tetragonal NiRhIr2 (I-4m2) by r2SCAN → DOS at the Fermi level (SOC included) 1.09 per eV per atom, SOC-corrected cohesive energy 5.67 eV atom⁻¹
triclinic InSnSe3 (P-1) by r2SCAN+rVV10 → DOS at the Fermi level (SOC included) 0.24 per eV per atom
tetragonal SrCa2Au2 (P4/mbm) by r2SCAN → DOS at the Fermi level (SOC included) 0.81 per eV per atom
cubic Au3In (Pm-3m) by r2SCAN → DOS at the Fermi level (SOC included) 0.30 per eV per atom
rhombohedral Ag4Bi3GeTe8 (R-3m) by r2SCAN+rVV10 → DOS at the Fermi level (SOC included) 0.27 per eV per atom
tetragonal Sr2PdPt3In4 (P-4m2) by r2SCAN → DOS at the Fermi level (SOC included) 0.47 per eV per atom
tetragonal Ba5Ga2Bi (I4/mcm) by r2SCAN → DOS at the Fermi level (SOC included) 0.44 per eV per atom
tetragonal HfPd5Ag2 (I4/mmm) by r2SCAN → DOS at the Fermi level (SOC included) 0.32 per eV per atom
hexagonal SnTa3Te6 (P63/mcm) by r2SCAN+rVV10 → DOS at the Fermi level (SOC included) 0.38 per eV per atom
orthorhombic Sr3Pd2Au3 (Cmcm) by r2SCAN → DOS at the Fermi level (SOC included) 0.35 per eV per atom
tetragonal HfNi6Al (P4/mmm) by r2SCAN → DOS at the Fermi level (SOC included) 0.52 per eV per atom, SOC-corrected cohesive energy 5.08 eV atom⁻¹
monoclinic Tl2RhS3 (P21/m) by r2SCAN → DOS at the Fermi level (SOC included) 0.37 per eV per atom
La3Sn2O (Pnma) by r2SCAN → DOS at the Fermi level (SOC included) 0.38 per eV per atom
orthorhombic CaFeIr (Imma) by r2SCAN → DOS at the Fermi level (SOC included) 0.71 per eV per atom, SOC-corrected cohesive energy 4.61 eV atom⁻¹
monoclinic Ag2SnSb (C2/m) by r2SCAN → DOS at the Fermi level (SOC included) 0.32 per eV per atom
trigonal HfTaN (P3m1) by r2SCAN → DOS at the Fermi level (SOC included) 0.18 per eV per atom, SOC-corrected cohesive energy 7.32 eV atom⁻¹
orthorhombic In7Bi3 (Cmmm) by r2SCAN+rVV10 → DOS at the Fermi level (SOC included) 0.50 per eV per atom
tetragonal YPd9Bi2 (P4/mmm) by r2SCAN → DOS at the Fermi level (SOC included) 0.45 per eV per atom
cubic Rb3Sn4Cl12 (Im-3) by r2SCAN+rVV10 → DOS at the Fermi level (SOC included) 0.14 per eV per atom
monoclinic Ca8Au2Ga (Cm) by r2SCAN → DOS at the Fermi level (SOC included) 0.57 per eV per atom
rhombohedral Ca4Zn3Sn (R-3m) by r2SCAN → DOS at the Fermi level (SOC included) 0.61 per eV per atom
orthorhombic Pt5Cu2Ga (Pbam) by r2SCAN → DOS at the Fermi level (SOC included) 0.58 per eV per atom
tetragonal Ta5RuRh4 (P4/mmm) by r2SCAN → DOS at the Fermi level (SOC included) 0.81 per eV per atom, SOC-corrected cohesive energy 6.92 eV atom⁻¹
Y2C2Te (C2/c) by r2SCAN → DOS at the Fermi level (SOC included) 0.20 per eV per atom
orthorhombic LaPtGaSi (Cmcm) by r2SCAN → DOS at the Fermi level (SOC included) 0.41 per eV per atom
tetragonal Ta4FeSi (P4/mcc) by r2SCAN → DOS at the Fermi level (SOC included) 0.68 per eV per atom, SOC-corrected cohesive energy 6.87 eV atom⁻¹
Rb3AcF7 (Cm) by r2SCAN → DOS at the Fermi level (SOC included) 0.72 per eV per atom
tetragonal BaPtZnIn2 (P4/nmm) by r2SCAN → DOS at the Fermi level (SOC included) 0.58 per eV per atom
Ti6CrSb2 (P-62m) by r2SCAN → DOS at the Fermi level (SOC included) 0.72 per eV per atom
tetragonal TiNbCuAu (P4mm) by r2SCAN → DOS at the Fermi level (SOC included) 0.58 per eV per atom
Zr4Pt2O (Fd-3m) by r2SCAN → DOS at the Fermi level (SOC included) 0.79 per eV per atom, SOC-corrected cohesive energy 6.61 eV atom⁻¹
LaYNi4Sn2 (P-6m2) by r2SCAN → DOS at the Fermi level (SOC included) 0.69 per eV per atom